formula & space group & functional & conventional cell volume [Å³] & number of formula units Z \\
\hline
BaPtSi3 & I4mm & DFT (PBEsol) & 191.7 & 2 \\